First-principles data

Formula, Symmetry, Functional, Result
rhombohedral Ag6Ga3Al2, R-3m, r²SCAN, states at the Fermi level per eV per atom of its element (Ag 4d) 0.061; states at the Fermi level per eV per atom of its element (Ga 4s) 0.14; states at the Fermi level per eV per atom of its element (Ga 4p) 0.35; states at the Fermi level per eV per atom of its element (Al 3p) 0.35
La9Co2In3, P-3m1, r²SCAN, states at the Fermi level per eV per atom of its element (La 5d) 0.82; states at the Fermi level per eV per atom of its element (La 4f) 0.10; states at the Fermi level per eV per atom of its element (Co 3d) 0.29; states at the Fermi level per eV per atom of its element (In 5s) 0.009; states at the Fermi level per eV per atom of its element (In 5p) 0.58
orthorhombic Zr3Ni, Cmcm, r²SCAN, states at the Fermi level per eV per atom of its element (Zr 4d) 1.07; states at the Fermi level per eV per atom of its element (Ni 3d) 0.44
cubic YMgPdPt, F-43m, r²SCAN, states at the Fermi level per eV per atom of its element (Y 4d) 0.82; states at the Fermi level per eV per atom of its element (Pd 4d) 0.15; states at the Fermi level per eV per atom of its element (Pt 5d) 0.24
DyRh2Zn20, Fd-3m, r²SCAN, states at the Fermi level per eV per atom of its element (Dy 5d) 0.65; states at the Fermi level per eV per atom of its element (Rh 4d) 0.28; states at the Fermi level per eV per atom of its element (Zn 3d) 0.006
rhombohedral CoPt2Sn4, R-3m, r²SCAN, states at the Fermi level per eV per atom of its element (Co 3d) 0.76; states at the Fermi level per eV per atom of its element (Pt 5d) 0.18; states at the Fermi level per eV per atom of its element (Sn 5s) 0.053; states at the Fermi level per eV per atom of its element (Sn 5p) 0.21
rhombohedral Ca3Ag8Bi, R3m, r²SCAN, states at the Fermi level per eV per atom of its element (Ca 3d) 0.42; states at the Fermi level per eV per atom of its element (Ag 4d) 0.051; states at the Fermi level per eV per atom of its element (Bi 6s) 0.040; states at the Fermi level per eV per atom of its element (Bi 6p) 0.53
monoclinic K3Sb2, C2/c, r2SCAN+rVV10, states at the Fermi level per eV per atom of its element (Sb 5s) 0.005; states at the Fermi level per eV per atom of its element (Sb 5p) 1.77
tetragonal YTa2Fe2, I4/mmm, r²SCAN, states at the Fermi level per eV per atom of its element (Y 4d) 0.32; states at the Fermi level per eV per atom of its element (Ta 5d) 0.36; states at the Fermi level per eV per atom of its element (Fe 3d) 0.43
tetragonal Zr2Ir9Zn, P4/mmm, r²SCAN, states at the Fermi level per eV per atom of its element (Zr 4d) 0.39; states at the Fermi level per eV per atom of its element (Ir 5d) 0.84; states at the Fermi level per eV per atom of its element (Zn 3d) 0.042
Cu2HgSnTe2S2, Fmm2, r2SCAN+rVV10, states at the Fermi level per eV per atom of its element (Cu 3d) 0.041; states at the Fermi level per eV per atom of its element (Hg 5d) 0.003; states at the Fermi level per eV per atom of its element (Sn 5s) 0.008; states at the Fermi level per eV per atom of its element (Sn 5p) 0.005; states at the Fermi level per eV per atom of its element (Te 5s) 0.00; states at the Fermi level per eV per atom of its element (Te 5p) 0.067
MgPd4Au, Cmmm, r²SCAN, states at the Fermi level per eV per atom of its element (Pd 4d) 0.68; states at the Fermi level per eV per atom of its element (Au 5d) 0.17